Within DFT-r2SCAN, Ni3CrSe4 in P-43m, No. 215 is found to have an average QTAIM atomic volume of Ni of 13.5 Å³, an average QTAIM atomic volume of Cr of 10.4 Å³ and an average QTAIM atomic volume of Se of 26.4 Å³.
NiPd3Se8 in C2/m, No. 12 was studied in r²SCAN+rVV10, where its average QTAIM atomic volume of Ni equals 10.7 Å³, its average QTAIM atomic volume of Pd equals 15.8 Å³ and its average QTAIM atomic volume of Se equals 21.9 Å³.
Sc4MgAg5 in P4/mmm was studied in DFT-r2SCAN, where its average QTAIM atomic volume of Sc equals 12.0 Å³, its average QTAIM atomic volume of Mg equals 6.7 Å³ and its average QTAIM atomic volume of Ag equals 28.2 Å³.
Within DFT-r2SCAN, olivine Lu2ZnS4 is found to have an average QTAIM atomic volume of Lu of 13.9 Å³, an average QTAIM atomic volume of Zn of 13.2 Å³ and an average QTAIM atomic volume of S of 29.4 Å³.
Within r²SCAN+rVV10, C26H36B10O8 in P-1, No. 2 is found to have an average QTAIM atomic volume of C of 8.8 Å³, an average QTAIM atomic volume of H of 7.7 Å³, an average QTAIM atomic volume of B of 5.6 Å³ and an average QTAIM atomic volume of O of 15.5 Å³.
Within DFT-r2SCAN, Ag2In8Ga3 in Cmmm is found to have an average QTAIM atomic volume of Ag of 22.6 Å³, an average QTAIM atomic volume of In of 25.5 Å³ and an average QTAIM atomic volume of Ga of 21.0 Å³.
Within r²SCAN+rVV10, Rb3Pb2NpSe6 in C2/m, No. 12 is found to have an average QTAIM atomic volume of Rb of 28.8 Å³, an average QTAIM atomic volume of Pb of 25.6 Å³, an average QTAIM atomic volume of Np of 20.3 Å³ and an average QTAIM atomic volume of Se of 37.5 Å³.
Within DFT-r2SCAN, Ta2Ni4Zn3 in P-3m1 is found to have an average QTAIM atomic volume of Ta of 13.8 Å³, an average QTAIM atomic volume of Ni of 13.0 Å³ and an average QTAIM atomic volume of Zn of 12.2 Å³.